First-principles data

Compound & Functional & Conventional cell volume (hexagonal axes, 30 atoms) [Å³] \\
\hline
rhombohedral In$_2$O$_3$ & PBE & 397.5 \\